Simulation summary

We ran DFT (r2SCAN) on monoclinic La2SnTe (C2/c) and found that its E_f is -1.4 eV per atom.
We ran r2SCAN+U on a neutral O monovacancy in rhombohedral NiO2Zn (R-3m) (O-rich conditions) and found that its E_form is 4.8 eV.
We ran DFT (r2SCAN) on trigonal NbW2 (P-3m1) and found that its real relative permittivity (n² − k²) at 633 nm is -3.9 and its dielectric loss factor ε″ at 633 nm wavelength is 23.
When tetragonal Al3Rh2Ru (P4/mmm) is calculated with DFT (r2SCAN), the average imaginary part of the interband relative permittivity (800–2500 nm) is 22.
We ran MS-B86bl on a neutral Bi vacancy in MoBiF6 (R-3) (32-atom cell) and found that its total spin magnetic moment of the cell is 9 μ_B and its highest spin magnetic moment among all atomic sites is 2.587 μ_B.
We ran DFT (r2SCAN) on rhombohedral Gd2H4Se (R-3m) and found that its mean Gd Bader volume is 15.9 Å^3, its mean H Bader volume is 8.0 Å^3 and its mean Se Bader volume is 27.5 Å^3.
We ran DFT (r2SCAN) on tetragonal PdRhZn2 (P4/mmm) and found that its product of resistivity and electron mean free path along the least favourable axis is 16.4 ×10⁻¹⁶ Ω m².
We ran DFT (r2SCAN) on tetragonal Ba3O7Ru (P4/mbm) and found that its compression modulus is 84 GPa.
We ran r2SCAN+rVV10 on triclinic C14H8BrFe2NO6S2 (P-1) and found that its shortest H–C distance is 1.08 angstrom, its shortest C–O distance is 1.15 angstrom, its NN C–C separation is 1.38 angstrom, its shortest N–C distance is 1.40 angstrom, its shortest Fe–C distance is 1.76 angstrom and its shortest C–S distance is 1.86 angstrom.
When tetragonal CuGaPPd4 (P4/mmm) is calculated with DFT (PBEsol), the E_f is -0.5 eV per atom.
We ran DFT (r2SCAN) on the (10-10) surface of CaZn7O8 (P3m1) (ending in Zn2O over O, from the bulk band edges) and found that its valence band maximum below the vacuum level is 6.5 eV.
When tetragonal OSc2Y2(110) surface (P4/mmm) (outermost layer half a plane of Sc2O, subsurface 2 Y) is calculated with DFT (r2SCAN), the workfunction is 2.7 eV.